Crystal  Space group  Functional  Remark  Result
GeTiO2Se  Pmm2  GGA-PBEsol  -  unit cell volume (5 atoms) 77.73 Å³; volume per atom 15.55 Å³
aluminium antimonate  P3_121  PET-OMAD-S (machine-learned potential)  -  cell volume 278.5 Å³; number of formula units Z 3; volume per atom 15.47 Å³
GaAlPSb  R3m  rVV10  -  volume of the conventional unit cell (hexagonal axes) 308.8 Å³; number of formula units Z 3
Hf2ZrC3  P-3m1  GGA-PBE  -  conventional cell volume 76.28 Å³; number of formula units Z 1; volume per atom 12.71 Å³
zinc monoselenide  Pmmn  r²SCAN  -  cell volume V 295.7 Å³; number of atoms in the cell 12; volume per atom 24.64 Å³
WTi2VO8  Pmmm  SevenNet-0 (machine-learned potential)  doubtful: it relaxed to a cell whose proportions differ from the given one's by over 8%  unit cell volume 133.6 Å³; number of atoms in the cell 12
Au2Ag2Al  I4/mmm  PET-MAD-S 1.6 (machine-learned potential)  -  unit-cell volume 169.1 Å³; number of atoms in the cell 10
MgIn2SiSn2  Ibam  GGA-PBEsol  -  unit-cell volume 591.2 Å³; number of atoms in the cell 24
TiCu2Al5  I4/mmm  r²SCAN+rVV10  -  unit-cell volume 226.8 Å³; number of atoms in the cell 16
Ta3WTi2C6  P-3m1  GGA-PBEsol  -  unit cell volume (Z = 1) 125.9 Å³
NaCuGe2O6  Cm  r²SCAN+rVV10  -  volume of the conventional unit cell (Z = 2) 237.6 Å³
Cs2Hg6S7  P4_2nm  SCAN  -  unit-cell volume (Z = 2) 831.9 Å³
Lu3InC  Cmcm  r²SCAN  -  conventional cell volume (20 atoms) 437.6 Å³; volume per atom 21.88 Å³
SnSi7Ge8  P-4m2  GFN1-xTB (tight binding)  -  unit cell volume (16 atoms) 378.7 Å³
SnV3O8  P1  r²SCAN+U  -  unit cell volume (Z = 1) 124.2 Å³
KMg4Bi3  R-3m  GGA-PBEsol  -  cell volume V (hexagonal axes, 24 atoms) 760.4 Å³; volume per atom 31.68 Å³